DFT results

PBEsol+DMFT gives NdCuCoP₂ in I4̄m2 an electronic specific-heat coefficient γ of 5.355 mJ/(mol K²).
PBEsol+DMFT predicts that Hf₄PtPd in P4/mmm (ε_[001] = +1.2%, uniaxial) has an electronic specific-heat coefficient γ of 8.106 mJ/(mol K²).